Computed values

* tetragonal SiS2, silicon-on-sulfur antisite: r²SCAN with HSE06 band edges (remark: further charges may be stable) zero phonon line (hole capture at charge -1) 2.60 eV, relaxation energy (hole capture at charge -1) 0.40 eV, mean phonon energy (hole capture at charge -1) 48 meV, emission peak if radiative (hole capture at charge -1) 2.20 eV, emission width at 300 K (hole capture at charge -1) 0.38 eV
* La1 O4 V1 (space group P21/c), zirconium substituting for lanthanum: r²SCAN with HSE06 band edges (remark: further charges may be stable) zero phonon line (hole capture at charge 0) 3.93 eV, relaxation energy (hole capture at charge 0) 1.08 eV, mean phonon energy (hole capture at charge 0) 76 meV, lower bound on the Huang Rhys factor (hole capture at charge 0) 14.2, classical barrier to nonradiative capture (hole capture at charge 0) 1.88 eV, emission peak if radiative (hole capture at charge 0) 2.85 eV
* orthorhombic Ba2SiO4 (space group Pnma), Cl on O's site, site 4c at 0.19 0.25 0.43: r²SCAN with HSE06 band edges (remark: further charges may be stable) zero phonon line (hole capture at charge -1) 4.94 eV, relaxation energy (hole capture at charge -1) 1.31 eV, mean phonon energy (hole capture at charge -1) 69 meV, lower bound on the Huang Rhys factor (hole capture at charge -1) 19.1, classical barrier to nonradiative capture (hole capture at charge -1) 2.50 eV, emission peak if radiative (hole capture at charge -1) 3.63 eV
* Cd1 F6 Sn1 (space group R-3), tin-on-cadmium antisite: r²SCAN with HSE06 band edges (remark: further charges may be stable) zero phonon line (hole capture at charge 0) 3.91 eV, relaxation energy (hole capture at charge 0) 1.74 eV, mean phonon energy (hole capture at charge 0) 49 meV, lower bound on the Huang Rhys factor (hole capture at charge 0) 35.8, classical barrier to nonradiative capture (hole capture at charge 0) 0.68 eV, emission peak if radiative (hole capture at charge 0) 2.17 eV
* C9H5CrNO4 (space group P21/c), fluorine substituting for oxygen, Wyck. 4e, frac. coords [0.45, 0.62, 0.05]: r²SCAN+rVV10 with HSE06 band edges (remark: further charges may be stable) zero phonon line (hole capture at charge -1) 1.90 eV, relaxation energy (hole capture at charge -1) 0.46 eV, mean phonon energy (hole capture at charge -1) 129 meV, emission peak if radiative (hole capture at charge -1) 1.44 eV, emission width at 300 K (hole capture at charge -1) 0.57 eV
* Ag1 In1 O8 W2 (space group P2/c), indium-on-silver antisite: r²SCAN with HSE06 band edges (remark: further charges may be stable) zero phonon line (hole capture at charge 0) 2.53 eV, relaxation energy (hole capture at charge 0) 0.61 eV, mean phonon energy (hole capture at charge 0) 52 meV, lower bound on the Huang Rhys factor (hole capture at charge 0) 11.8, classical barrier to nonradiative capture (hole capture at charge 0) 1.49 eV, emission peak if radiative (hole capture at charge 0) 1.91 eV
* orthorhombic perovskite BaTiO3, titanium self-interstitial: HSE06 hybrid DFT (remark: By its imaginary polar vibration the perfect crystal would distort at 0 K, and these numbers are for the undistorted form) zero phonon line (hole capture at charge +3) 2.21 eV, relaxation energy (hole capture at charge +3) 0.84 eV, emission peak if radiative (hole capture at charge +3) 1.37 eV, emission width at 300 K (hole capture at charge +3) 0.61 eV
* double perovskite Ba2InNbO6, titanium substituting for niobium: r²SCAN with HSE06 band edges (remark: further charges may be stable) zero phonon line (electron capture at charge 0) 4.17 eV, relaxation energy (electron capture at charge 0) 0.93 eV, mean phonon energy (electron capture at charge 0) 52 meV, lower bound on the Huang Rhys factor (electron capture at charge 0) 17.7, classical barrier to nonradiative capture (electron capture at charge 0) 2.83 eV, emission peak if radiative (electron capture at charge 0) 3.24 eV
* SrCa3Ge2 (space group Pmc21), N on Ge's site, site 2b at 0.5 0.15 0.28: r²SCAN with HSE06 band edges zero phonon line (hole capture at charge 0) 0.46 eV, relaxation energy (hole capture at charge 0) 0.27 eV, mean phonon energy (hole capture at charge 0) 28 meV, lower bound on the Huang Rhys factor (hole capture at charge 0) 9.4, classical barrier to nonradiative capture (hole capture at charge 0) 0.04 eV
* ordered W0.5Mo0.5Se2 (space group P-6m2), selenium-on-molybdenum antisite: r²SCAN+rVV10 with HSE06 band edges (remark: further charges may be stable) zero phonon line (electron capture at charge 0) 0.72 eV, relaxation energy (electron capture at charge 0) 0.05 eV, emission peak if radiative (electron capture at charge 0) 0.68 eV, emission width at 300 K (electron capture at charge 0) 0.12 eV
* rhombohedral BiI3 (space group R-3), Se on I's site: r²SCAN+rVV10 with HSE06 band edges zero phonon line (electron capture at charge 0) 2.06 eV, relaxation energy (electron capture at charge 0) 0.59 eV, mean phonon energy (electron capture at charge 0) 14 meV, lower bound on the Huang Rhys factor (electron capture at charge 0) 40.8, classical barrier to nonradiative capture (electron capture at charge 0) 0.92 eV, emission peak if radiative (electron capture at charge 0) 1.48 eV
* C1 Ho2 N6 Si4 (space group P21/c), carbon vacancy: r²SCAN with HSE06 band edges (remark: further charges may be stable) zero phonon line (hole capture at charge +1) 2.29 eV, relaxation energy (hole capture at charge +1) 0.92 eV, mean phonon energy (hole capture at charge +1) 62 meV, classical barrier to nonradiative capture (hole capture at charge +1) 0.51 eV, emission peak if radiative (hole capture at charge +1) 1.37 eV, emission width at 300 K (hole capture at charge +1) 0.62 eV